We ran r2SCAN+rVV10 on Ni3Sn2Sb (Cmcm) and found that its unit cell volume (24 atoms) is 402.9 Å³.
We ran PBEsol on Ca$_{2}$PI (P$\bar{3}$m1, #164) and found that its unit-cell volume (Z = 1) is 118.1 Å³.
We ran mBEEF on HgCuNaSiS$_{4}$ (I$\bar{4}$, #82) and found that its volume of the unit cell (16 atoms) is 346.2 Å³ and its volume per atom is 21.64 Å³.
We ran r2SCAN on Rh$_{7}$Ti (Fm$\bar{3}$m, #225) and found that its unit-cell volume (Z = 4) is 442.2 Å³.